Computed values

## SnO2 (space group Pbca)
HSEsol results
conventional cell volume: 295.4 Å³
number of atoms in the cell: 24

## Na2SiTeSe2 (space group Cmc21)
DFT (r2SCAN) results
conventional cell volume: 745.0 Å³
number of formula units Z: 4

## MgZnI4 (space group P2/m)
PET-MAD-S 1.6+D3(BJ) (machine-learned potential) results
conventional cell volume (6 atoms): 195.4 Å³

## NaGaTe2 (space group P-4m2)
MACE-MPA-0 (machine-learned potential) results
conventional cell volume (Z = 1): 142.6 Å³

## In5GaN6 (space group P31m)
DFT (PBEsol) results
conventional cell volume: 176.7 Å³
number of atoms in the cell: 12
volume per atom: 14.73 Å³

## Ta3Fe2Si3C (space group P63/mcm)
DFT (PBE) results
conventional cell volume: 234.4 Å³
number of atoms in the cell: 18

## LaAlS3 (space group P21/c)
DFT (r2SCAN) results
conventional cell volume (20 atoms): 475.0 Å³

## FeTi2S4 (space group C2/m)
DFT (PBE) results
conventional cell volume (Z = 2): 218.4 Å³

## hexagonal GaN
DFT (PBE) results
conventional cell volume: 48.60 Å³
number of atoms in the cell: 4
volume per atom: 12.15 Å³

## TaC (space group P-62m)
DFT (PBEsol) results
conventional cell volume: 71.57 Å³
number of atoms in the cell: 6
volume per atom: 11.93 Å³

## C9H9NO3S (space group P-1)
r2SCAN+rVV10 results
conventional cell volume: 431.9 Å³
number of atoms in the cell: 46

## LiNiOS (space group P3m1)
DFT (PBEsol) results
conventional cell volume (Z = 1): 44.31 Å³